At the DFT (r2SCAN) level, CaCdMn2O6 (#31) shows a magnetic moment per atom of 0.00 μB/atom.
At the DFT (r2SCAN) level, MnFeGa6N8 (P3m1) shows a magnetic moment per atom of 0.06 μB/atom.
According to DFT (r2SCAN), Li2CdPb (#225) has a magnetic moment per atom of 0.00 μB/atom.
At the DFT (r2SCAN) level, ScPtSi (#187) shows a magnetic moment per atom of 0.00 μB/atom.
According to DFT (PBE), BaAcIn6 (#225) has a magnetic moment per atom of 0.00 μB/atom.
According to DFT (r2SCAN), ZnIn2P2O7 (#113) has a magnetic moment per atom of 0.00 μB/atom.
According to DFT (PBE), CoMo3N4 (#164) has a magnetic moment per atom of 0.00 μB/atom.
At the r²SCAN+rVV10 level, TlBa2GdTe4 (#42) shows a magnetic moment per atom of 0.00 μB/atom.
At the r²SCAN+rVV10 level, Na2BiSb (P21/c) shows a magnetic moment per atom of 0.00 μB/atom.
At the DFT (r2SCAN) level, Ga2SiO5 (#11) shows a magnetic moment per atom of 0.00 μB/atom.
According to r²SCAN+rVV10, RbPd4S2 (#65) (remark: the magnetic order is undecided) has a magnetic moment per atom of 0.06 μB/atom.
According to DFT (r2SCAN), LaZn5 (#191) has a magnetic moment per atom of 0.00 μB/atom.
According to r²SCAN+rVV10, RbTiCl3 (P63/mmc) has a magnetic moment per atom of 0.00 μB/atom.
At the r²SCANh level, Ba2LuBiO6 (R-3) shows a magnetic moment per atom of 0.00 μB/atom.
According to DFT (PBE), Hf5WOs4 (P4/mmm) has a magnetic moment per atom of 0.00 μB/atom.
According to DFT (r2SCAN), Li5P3O4N4 (#1) has a magnetic moment per atom of 0.00 μB/atom.